With r2SCAN+D3, we obtain for Ca2(OH)4·3H2O [#5] a heat of formation of -1.57 eV/atom.